{"compound": "orthorhombic cesium rubidium silver antimonide (CsRbAgSb)", "space_group": "Ama2", "method": "PBEsol", "unit cell volume (16 atoms) [Å³]": 615.7}
{"compound": "cubic magnesium beryllium selenide (Mg3BeSe4)", "space_group": "P-43m", "method": "PET-OMAD-S (machine-learned potential)", "unit cell volume [Å³]": 188.3, "number of atoms in the cell": 8}
{"compound": "orthorhombic barium platinum palladium silicide (Ba2PtPdSi4)", "space_group": "Amm2", "method": "PBEsol", "unit cell volume (Z = 2) [Å³]": 345.1}
{"compound": "tetragonal lanthanum yttrium lutetium oxide (LaYLu2O6)", "space_group": "P4/mmm", "method": "MACE-MPA-0 (machine-learned potential)", "unit cell volume (Z = 1) [Å³]": 148.9}
{"compound": "tetragonal hafnium zirconium cobalt silicide (HfZrCoSi2)", "space_group": "I-4m2", "method": "r²SCAN", "unit cell volume [Å³]": 166.7, "number of atoms in the cell": 10}
{"compound": "rhombohedral Cd1 Mg1 S1 Se1", "space_group": "R3m", "method": "PET-OMat-S (machine-learned potential)", "unit cell volume (hexagonal axes) [Å³]": 634.6, "number of formula units Z": 6}
{"compound": "Y4S3O3", "space_group": "Pnc2", "method": "r²SCAN", "unit cell volume (Z = 2) [Å³]": 417.6}
{"compound": "wurtzite MnTe", "space_group": "P63mc", "method": "r²SCAN", "unit cell volume [Å³]": 126.1, "number of formula units Z": 2, "volume per atom [Å³]": 31.52}
{"compound": "hexagonal Mg2Ni", "space_group": "P6222", "method": "PBE", "unit cell volume (Z = 6) [Å³]": 308.8, "volume per atom [Å³]": 17.16}
{"compound": "triclinic O11 Sb4 Ta2", "space_group": "P-1", "method": "r²SCAN", "unit cell volume [Å³]": 499.2, "number of atoms in the cell": 34}
{"compound": "tetragonal tantalum iridium phosphide (Ta4Ir5P5)", "space_group": "I-4", "method": "r²SCAN", "unit cell volume (Z = 2) [Å³]": 501.1, "volume per atom [Å³]": 17.90}
{"compound": "tetragonal barium titanium lead oxide (Ba2TiPbO6)", "space_group": "P4/mmm", "method": "r²SCAN", "unit cell volume [Å³]": 142.5, "number of atoms in the cell": 10}
{"compound": "trigonal FeMo3Al2 intermetallic", "space_group": "P3m1", "method": "MACE-MPA-0 (machine-learned potential)", "remark": "not the ground state", "unit cell volume [Å³]": 86.63, "number of formula units Z": 1}
{"compound": "cubic Mg4 N12 P6 Se1", "space_group": "I-43m", "method": "r²SCAN", "unit cell volume (Z = 2) [Å³]": 578.2, "volume per atom [Å³]": 12.57}
{"compound": "rhombohedral yttrium boride (YB)", "space_group": "R-3m", "method": "r2SCAN+rVV10", "unit cell volume (hexagonal axes) [Å³]": 204.8, "number of formula units Z": 6}
{"compound": "triclinic Ge2 Pb1 Si20 Sn1", "space_group": "P1", "method": "GFN1-xTB (tight binding)", "unit cell volume [Å³]": 557.1, "number of atoms in the cell": 24, "volume per atom [Å³]": 23.21}
{"compound": "cubic lithium cadmium iridium hydride (LiCdIrH6)", "space_group": "F-43m", "method": "PBEsol", "unit cell volume [Å³]": 304.8, "number of formula units Z": 4}
{"compound": "rhombohedral Fe2CoMn3Ni2 intermetallic", "space_group": "R3m", "method": "r²SCAN", "remark": "doubtful", "unit cell volume (hexagonal axes) [Å³]": 300.5, "number of formula units Z": 3}
{"compound": "tetragonal CrAl intermetallic", "space_group": "P4/nmm", "method": "HSE06", "unit cell volume (Z = 2) [Å³]": 50.96}
{"compound": "monoclinic lithium dysprosium cobalt oxide (LiDy4CoO8)", "space_group": "C2/m", "method": "r2SCAN+U", "unit cell volume (Z = 2) [Å³]": 315.6}
{"compound": "Hf2ZrZnN", "space_group": "Cmcm", "method": "r²SCAN", "unit cell volume (20 atoms) [Å³]": 330.8}
{"compound": "trigonal Mo2 S4 Te2 W1", "space_group": "P3m1", "method": "rev-vdW-DF2", "unit cell volume (Z = 1) [Å³]": 187.1}
{"compound": "trigonal Mo1 S2 Se6 Sn3", "space_group": "P3m1", "method": "r2SCAN+rVV10", "unit cell volume [Å³]": 289.6, "number of atoms in the cell": 12}
{"compound": "rhombohedral La2 P1 S1", "space_group": "R-3m", "method": "r²SCAN", "unit cell volume (hexagonal axes, Z = 6) [Å³]": 641.8, "volume per atom [Å³]": 26.74}